First-principles data

Formula; Space group; Case; Theory; Remark; Result
tetragonal AgSe2Tm; P-421m, no. 113; -; HSE06; -; net magnetization 0.5 μB per atom
tetragonal GaGe3Rh4Y2; P-4m2, no. 115; -; r²SCAN; -; "orbital-resolved DOS at EF for Y 4d (eV⁻¹ per Y atom) 0.90; orbital-resolved DOS at EF for Rh 4d (eV⁻¹ per Rh atom) 0.54; orbital-resolved DOS at EF for Ga 4s (eV⁻¹ per Ga atom) 0.041; orbital-resolved DOS at EF for Ga 4p (eV⁻¹ per Ga atom) 0.53; orbital-resolved DOS at EF for Ge 4s (eV⁻¹ per Ge atom) 0.057; orbital-resolved DOS at EF for Ge 4p (eV⁻¹ per Ge atom) 0.45"
hexagonal AmFrO2; P63/mmc, no. 194; -; r²SCAN; -; calculated energy gap 0.0 eV
tetragonal MnNi2Rh5; I4/mmm, no. 139; -; r²SCAN; metallic, and in good metals electrons carry most of the heat; "Pugh's ratio B/G 1.98; longitudinal sound velocity 5.85 km s⁻¹; transverse acoustic velocity 3.21 km s⁻¹; vm 3.58 km s⁻¹; ΘD 453 K; minimal lattice thermal conductivity (k_min) 1.2 W/m-K"
VCr2SiB5; Pmm2; -; r²SCAN; -; "ρ 4.86 g/cm^3; formation energy with respect to competing phases 119 meV per atom; cohesive energy of the solid 5.59 eV/atom; DOS(EF) 0.42 per eV per atom"
tetragonal CuNi4Pt4; I4/mmm, no. 139; -; r²SCAN; -; "product of resistivity and electron mean free path along the least favourable axis 9.14 ×10⁻¹⁶ Ω m²; degree of transport spin polarisation 49 %"
KLaO2; R-3m; electrons; HSE06 with spin–orbit coupling; -; "(S²σ/τ)_max at T = 300 K 12 ×10¹⁰ W/(m K² s); (S²σ/τ)_max at T = 600 K 35 ×10¹⁰ W/(m K² s); (S²σ/τ)_max at T = 900 K 66 ×10¹⁰ W/(m K² s)"
Ba2Hg; I4/mmm; Ga substituting for Hg, 1 in 9; r²SCAN; -; "a 4.212 Å; cell parameter along the c axis 15.42 Å; mean distance between the dopant and its 8 nearest neighbours 3.511 Å; lattice volume change on a per-atom basis -0.439 %"